{"compound": "beta-Ag2MoO4", "method": "r2SCAN meta-GGA", "volume of the conventional unit cell (Z = 8) [Å³]": 804.7, "volume per atom [Å³]": 14.37}
{"compound": "MgTiTeO6", "space_group": "P312, No. 149", "method": "r2SCAN+U", "unit cell volume [Å³]": 92.79, "number of atoms in the cell": 9}